Crystal, Symmetry, Method, Remark, Magnetic moment [μB/formula unit]
europium hydride (EuH2), Pnma, r²SCAN, -, 7.00
calcium manganese oxide (Ca2MnO3), Immm, r²SCAN, other calculations of this phase find no net moment, 3.48
ZrPtP, P-6m2, r²SCAN, -, 0.00
KNb2O4, Pmm2, r²SCAN, -, 0.29
lanthanum bismuth arsenide (La5BiAs4), R-3m, r²SCAN+rVV10, -, 0.00
Cd2TeI2, R-3m, r²SCAN+D4, -, 0.00
antiperovskite Mn3NiN, Pm-3m, r²SCAN, -, 0.00
WMnLaSrO6, I-4, r²SCAN+U, -, 0.00
Sr2CuAl7 intermetallic, P4mm, r²SCAN, -, 0.00
Ti2Zn3Sn intermetallic, P-62m, r²SCAN, -, 2.0
B20 FeGe, P2_13, rev-vdW-DF2, -, 1.03
silver bismuth copper telluride (AgBiCu2Te4), I-42m, r²SCAN, -, 0.00